Calculated properties

* CuS (F-43m, No. 216): r²SCAN Cu-3d N(EF) per eV per Cu atom 0.63, S-3p N(EF) per eV per S atom 0.94
* Bi2GeO5 (Cmc21, No. 36): Boltzmann equation in the hybrid HSE06 off-diagonal fraction κOD/κL at room temperature from phonon Boltzmann transport at the HSE06 level 30.44 %, highest-to-lowest directional ratio of lattice thermal conductivity κl at room temperature obtained by solving the BTE with HSE06 1.61, lattice contribution to the thermal conductivity at room temperature, minimized over direction (Boltzmann equation, HSE06 hybrid functional) 1.05 W m-1 K-1, HSE06-BTE average phonon linewidth normalized by frequency at room temperature 5.16 %, orientation-averaged phonon thermal conductivity at room temperature calculated with the HSE06 hybrid functional 1.32 W m-1 K-1
* CaLa2ScBi4 (P2/m, No. 10): r2SCAN+rVV10 imaginary part of the interband dielectric function at 0.5 eV 16, imaginary part of the interband dielectric function at 0.75 eV 22, imaginary part of the interband dielectric function at 1 eV 17, imaginary part of the interband dielectric function at 1.25 eV 14, imaginary part of the interband dielectric function at 1.5 eV 11, imaginary part of the interband dielectric function at 2 eV 7.8
* MgPb2SnS4 (C2/m, No. 12): GGA-PBEsol wavenumber of the lowest-lying optical phonon at the Brillouin zone centre (negative if imaginary) 51.49 cm⁻¹
* Y6MnGa2 (P-62m): r²SCAN main component Vzz of the EFG tensor at Mn 4.69 ×10²¹ V/m², ηQ(Mn) 0.00, Mn quadrupolar coupling magnitude 37.4 MHz, highest nuclear quadrupole resonance frequency of manganese 11.2 MHz, main component Vzz of the EFG tensor at Ga 9.98 ×10²¹ V/m², ηQ(Ga) 0.00
* AlP0.125As0.875/Al0.375Ga0.625As0.8125P0.1875 heterojunction on GaAs(001): HSE06 with spin–orbit coupling band offset CBM(Al0.375Ga0.625As0.8125P0.1875) − CBM(AlAs0.875P0.125) 0.264 eV, band offset VBM(AlAs0.875P0.125) − VBM(Al0.375Ga0.625As0.8125P0.1875) -0.354 eV, calculated energy gap of AlP0.125As0.875 1.974 eV, calculated energy gap of Al0.375Ga0.625As0.8125P0.1875 1.884 eV
* Cu2CdSnSeS3 (Cm, No. 8), interstitial Fe: r2SCAN, against HSE06's band edges donor energy level below the bottom of the conduction band 0.04 eV, depth of the deepest CTL from the closest band edge 0.41 eV
* Sc2ZrRe3Os2 (R-3m), (12-32) surface: r²SCAN E_surf 2.73 J/m2
* YScCo2Al (Imm2, No. 44): r²SCAN Bader volume averaged over Y sites 15.4 Å^3, Bader volume averaged over Sc sites 12.1 Å^3, Bader volume averaged over Co sites 22.1 Å^3, Bader volume averaged over Al sites 15.2 Å^3
* MgLa3S (Pmmm, No. 47): GGA-PBEsol E_f -0.76 eV/atom
* amorphous Si29.9Ca7.9O51N11.2: r2SCAN+rVV10 (remark: a learned potential made the glass; this method failed its lab check; its conductivities tend to be low) κAF at 600 K 1.03 W m-1 K-1
* vertical In2Se3-tet/Bi2Se3 heterostructure of monolayers: HSE06 with r2SCAN's spin-orbit shift (remark: unreliable, as it has next to no gap) calculated energy gap of In2Se3-tet 1.50 eV
* KGe2V3O9 (P63/mmc, No. 194): r2SCAN+U calculated band-gap energy 1.43 eV
* NdPd2As2 (I4/mmm, No. 139): r²SCAN modulus of rigidity 38.6 GPa, Young's modulus 104 GPa, Poisson ratio (ν) 0.35, calculated density 8.82 g/cm³, B 115 GPa, universal anisotropy factor AU 0.43
* LaMnRhGe2 (I-4m2, No. 119): r²SCAN incompressibility 107 GPa
* SrScO(BO3) (Pnma, No. 62), at 600 kelvin: r²SCAN intragrain lattice thermal conductivity along a for a grain size of 100 nm 1.9 W m-1 K-1, lattice thermal conductivity along the b axis within a single 100 nm grain 3.5 W m-1 K-1, c-axis lattice thermal conductivity of a single 100 nm grain 1.9 W m-1 K-1